Calculated properties

formula	symmetry	theory	result
GdCuGa₂	Cmcm	r2SCAN	unit-cell volume (Z = 4) 285.9 Å³; volume per atom 17.87 Å³
ordered AgAl₀.₅Ga₀.₅Se₂	I4̄	SevenNet-l3i5 (machine-learned potential)	unit-cell volume (16 atoms) 410.0 Å³
elemental bismuth	Pnma	PET-OMAD-S (machine-learned potential)	cell volume V 130.3 Å³; number of atoms in the cell 4
TaNbCN	R3m	PBEsol	unit cell volume (hexagonal axes) 130.0 Å³; number of formula units Z 3
VMoSi	P6̄2m	PBEsol	unit cell volume 124.2 Å³; number of atoms in the cell 9; volume per atom 13.80 Å³
ZnInAlSe₂S₂	C2	MS1	conventional cell volume (14 atoms) 347.0 Å³; volume per atom 24.79 Å³
Sr3WP4	P63	r2SCAN	cell volume V (Z = 2) 494.2 Å³; volume per atom 30.89 Å³
YFeScCrN4	Cmmm	r2SCAN	unit cell volume 344.6 Å³; number of formula units Z 4
Ir6Sn5SiB	P-62m	r2SCAN	unit-cell volume 225.4 Å³; number of atoms in the cell 13
K₂BaMnFe₂O₆	I4̄2d	r2SCAN+U	cell volume 773.3 Å³; number of atoms in the cell 48
YHSe	P4/nmm	r2SCAN	unit cell volume 101.4 Å³; number of atoms in the cell 6
NiRuO₃(OH)	Pm	r2SCAN+U	unit cell volume (7 atoms) 74.55 Å³
TiTaW₆	Amm2	PBEsol	unit cell volume (Z = 2) 252.7 Å³; volume per atom 15.79 Å³
Ga6TeSe2S3	Cm	PBE+D3(BJ)	unit-cell volume (24 atoms) 574.9 Å³
ScInSe₂Te	R3m	r2SCAN+rVV10	cell volume V (hexagonal axes, 15 atoms) 400.9 Å³
Al₂AsSb	P4̄m2	PBEsol	volume of the conventional unit cell 103.7 Å³; number of formula units Z 1
HfGaAl	P4/nmm	LDA	unit cell volume 99.80 Å³; number of formula units Z 2
ZnWO₃	R3̄c	PBEsol	conventional cell volume (hexagonal axes) 314.2 Å³; number of atoms in the cell 30; volume per atom 10.47 Å³
Ga₃P₂As	P3m1	PBEsol	conventional cell volume (6 atoms) 125.5 Å³; volume per atom 20.91 Å³
ScGaAl₂N₄	Pm	MACE-MPA-0 (machine-learned potential)	cell volume 94.55 Å³; number of formula units Z 1
GeSeS	I2₁2₁2₁	r2SCAN+rVV10	unit cell volume 302.4 Å³; number of formula units Z 4
indium(III) antimonide-I	-	MACE-MPA-0 (a learned potential that was trained on PBE), at its own relaxed structure and not DFT's	unit cell volume (8 atoms) 289.0 Å³
C15 CaAl₂	Fd3̄m	PET-MAD (a learned potential that was trained on r2SCAN), at its own relaxed structure and not DFT's	unit-cell volume (24 atoms) 511.2 Å³; volume per atom 21.30 Å³
K2Li2PbO4	C2/m	r2SCAN	cell volume V 242.4 Å³; number of formula units Z 2